vanadium(III) oxybromide, Cl dopant on an O site (Cl_O) in a sheet, Cl doping level: 12.5%
functional: PBEsol
height between the outermost atoms: 5.348 Å
mean distance from the doped site to its 4 nearest neighbours: 2.384 Å
change in area per atom: 4.327 %

C1 N2 Nb1 Ti2 in I4/mmm, #139
functional: PET-MAD-S 1.6 (machine-learned potential)
lowest optical phonon at the zone centre (negative if imaginary): 170.9 cm⁻¹

TaVC in P3m1
functional: r2SCAN
resistivity times mean free path, ρλ (mean over directions): 23.05 10⁻¹⁶ Ω m²
resistivity times mean free path, ρλ (in the basal plane): 24.38 10⁻¹⁶ Ω m²
resistivity times mean free path, ρλ (along c): 20.80 10⁻¹⁶ Ω m²
Poisson's ratio (Hill average): 0.284
longitudinal speed of sound in a polycrystal: 6.186 km/s
transverse speed of sound in a polycrystal: 3.397 km/s

orthorhombic perovskite LaTmO3
functional: PBE
volume: 15 Å³/atom